formula & space group & functional & result \\
\hline
Fe₃Al₂Si₄ & Cmcm, no. 63 & revPBE+D3 & unit-cell volume (36 atoms) 428.4 Å³; volume per atom 11.90 Å³ \\
Cs₂PtICl₃ & Amm2, no. 38 & HSE & unit-cell volume (Z = 2) 576.9 Å³; volume per atom 41.21 Å³ \\